Calculated properties

| Crystal | Theory | Remark | Result |
|---|---|---|---|
| WC(10-10)/NiAl(110) interface | r2SCAN+rVV10 | - | work of separation 3.85 J/m^2; shortest nearest-neighbour distance across the interface 1.87 Å; ΔΦ (WC relative to NiAl) 0.51 eV |
| Ta2C(0001)/HfS2(0001) interface | r2SCAN+rVV10 | this method failed a lab check: work of separation | work of separation 1.87 J/m^2 |